Calculated properties

Zn₂TeSe (space group #115) by SOGGA -> volume of the conventional unit cell 99.25 Å³, number of atoms in the cell 4
NbIr5 (space group Cmmm) by DFT-r2SCAN -> unit cell volume 175.9 Å³, number of formula units Z 2, volume per atom 14.66 Å³
Pd₆Si₂Ge (space group #189) by DFT-PBEsol -> volume of the conventional unit cell (Z = 1) 127.8 Å³, volume per atom 14.20 Å³
FeKCsGeTe₄ (space group #23) by PET-OMat-S (machine-learned potential) -> unit cell volume 593.0 Å³, number of atoms in the cell 16
SnCuO₂ (space group #129) by DFT (LDA) -> unit-cell volume (8 atoms) 109.1 Å³, volume per atom 13.64 Å³
Mn5Ge (space group P-3m1) by DFT-HSE06 -> unit cell volume (6 atoms) 100.3 Å³
La2SiBr2 (space group C2/m) by rev-vdW-DF2 -> cell volume V (10 atoms) 329.9 Å³
ZnNaTeH (space group #166) by DFT-PBEsol -> conventional cell volume (hexagonal axes, 24 atoms) 507.9 Å³, volume per atom 21.16 Å³
AlB2-type calcium disilicide by rVV10 -> cell volume V 62.41 Å³, number of atoms in the cell 3
AuLi₂F₅ (space group #63) by PET-MAD-S 1.6 (machine-learned potential) -> unit cell volume (32 atoms) 448.5 Å³, volume per atom 14.02 Å³
Ge₅Se₆ (space group #166) by rev-vdW-DF2 -> unit-cell volume (hexagonal axes) 746.0 Å³, number of atoms in the cell 33, volume per atom 22.61 Å³
TcAu2Tl5 (space group C2/m) by DFT-r2SCAN -> unit cell volume 2410 Å³, number of atoms in the cell 96
beta-Mo₂NdRbO₈ by DFT-r2SCAN -> unit cell volume 816.0 Å³, number of atoms in the cell 48
BiSbTe₃ (space group #5) by DFT-PBE -> unit cell volume (20 atoms) 746.8 Å³
Co₃VSi₈ (space group #65) by GFN1-xTB (tight binding) -> unit cell volume 344.1 Å³, number of atoms in the cell 24
InNaLi₂Cl₆ (space group #146) by DFT-HSE06 -> cell volume (hexagonal axes) 671.4 Å³, number of atoms in the cell 30, volume per atom 22.38 Å³
TaWGe2Si2 (space group C2/m) by DFT-PBE -> conventional cell volume 180.6 Å³, number of atoms in the cell 12
C18H10Cl2N2 (space group P21/c) by rVV10 -> unit cell volume 646.0 Å³, number of formula units Z 2, volume per atom 10.09 Å³
Ge₂BiSb₃S₈ (space group #160) by rev-vdW-DF2 -> volume of the conventional unit cell (hexagonal axes) 987.1 Å³, number of formula units Z 3
HfInPo (space group P4/nmm) by r²SCAN+rVV10 -> unit cell volume 148.7 Å³, number of atoms in the cell 6
Ni₆Pt₂Fe₂CuMn (space group #107) by DFT-PBEsol -> unit cell volume 280.4 Å³, number of formula units Z 2
BaSbSe₂F (space group #2) by r²SCAN+rVV10 -> conventional cell volume 541.2 Å³, number of formula units Z 4
GaFe₄CoO₈ (space group #4) by r²SCAN+U -> unit cell volume (Z = 2) 297.1 Å³
SnSiGe2 (space group C2/m) by PET-OMat-S (machine-learned potential) -> unit-cell volume 411.5 Å³, number of formula units Z 4, volume per atom 25.72 Å³